Simulation summary

| Crystal | Space group | Case | Functional | ⟨δ⟩ relative to InSb [mm/s] |
|---|---|---|---|---|
| TaVRu2Sb2 | #6 | recoil-free γ-ray resonance absorption by antimony-121 | DFT-r2SCAN | 2.94 |